| compound | space group | functional | result |
|---|---|---|---|
| NaSc2NbO6 | R3 | r2SCANh | unit-cell volume (hexagonal axes, Z = 3) 354.3 Å³; volume per atom 11.81 Å³ |
| ordered Ga0.6Al0.4P0.2Sb0.8 | R3m, #160 | MACE-MPA-0 (machine-learned potential) | unit-cell volume (hexagonal axes, 30 atoms) 843.1 Å³ |
| ordered Hf0.5Ti0.5VSi2 | R3m, #160 | r2SCAN | unit-cell volume (hexagonal axes) 360.2 Å³; number of atoms in the cell 24 |
| palmierite-type Sr3P2O8 | - | PET-OMAD-S (machine-learned potential) | unit-cell volume (hexagonal axes, 39 atoms) 492.8 Å³ |
| FeNi2Ge3 | Pnma, #62 | r2SCAN | unit-cell volume (Z = 4) 322.3 Å³ |
| anti-La2O3-type Mg3N2 | - | HSE06 | unit-cell volume (5 atoms) 56.92 Å³ |
| MgTaAu2 | I4/mmm, #139 | PET-OMat-S (machine-learned potential) | unit-cell volume (Z = 2) 143.5 Å³; volume per atom 17.94 Å³ |
| ordered Mo0.5W1.5Ta | P-3m1, #164 | r2SCAN+SOC | unit-cell volume (6 atoms) 98.55 Å³ |
| Zr6CuBi2 | P-62m, #189 | PBEsol | unit-cell volume 195.8 Å³; number of atoms in the cell 9; volume per atom 21.75 Å³ |
| Pb4CdSnTe6 | P-3m1 | PBE | unit-cell volume 405.6 Å³; number of formula units Z 1 |
| Pd3CrSe4 | P-43m, #215 | r2SCAN | unit-cell volume (8 atoms) 194.7 Å³ |
| InGaAlN3 | P3m1 | PET-OMAD-S (machine-learned potential) | unit-cell volume 74.40 Å³; number of atoms in the cell 6; volume per atom 12.40 Å³ |
| half-Heusler ErNiSb | - | PBEsol | unit-cell volume 245.0 Å³; number of atoms in the cell 12 |
| NaV2HSe2 | Amm2, #38 | r2SCAN+rVV10 | unit-cell volume 213.0 Å³; number of atoms in the cell 12 |
| Cd2OSe | P4/nmm, #129 | MS1 | unit-cell volume 154.2 Å³; number of atoms in the cell 8; volume per atom 19.28 Å³ |
| VCu3 | Pm-3m, #221 | WC | unit-cell volume 49.47 Å³; number of atoms in the cell 4 |
| Cd6S3Se2Te | P-4m2, #115 | PET-OMat-S (machine-learned potential) | unit-cell volume (Z = 1) 347.5 Å³; volume per atom 28.96 Å³ |
| Ga32Al15AsO72 | P3 | r2SCAN | unit-cell volume (120 atoms) 1121 Å³ |
| Ga3NP2 | P3m1, #156 | rSCAN | unit-cell volume (Z = 1) 104.7 Å³; volume per atom 17.46 Å³ |
| Rh2Ge3Te3 | R-3, #148 | r2SCAN+rVV10 | unit-cell volume (hexagonal axes, Z = 12) 2156 Å³; volume per atom 22.46 Å³ |
| Y2CrC2 | C2/m, #12 | r2SCAN | unit-cell volume (Z = 4) 326.6 Å³ |
| ordered ScAl0.5Ga0.5O3 | R3, #146 | SevenNet-0+D3(BJ) (machine-learned potential) | unit-cell volume (hexagonal axes) 309.7 Å³; number of atoms in the cell 30 |
| Co2ZrSi6 | P-3m1, #164 | PBEsol | unit-cell volume (Z = 1) 129.3 Å³; volume per atom 14.37 Å³ |
| Li6Bi7Te14 | R-3, #148 | r2SCAN+rVV10 | unit-cell volume (hexagonal axes) 2427 Å³; number of formula units Z 3; volume per atom 29.96 Å³ |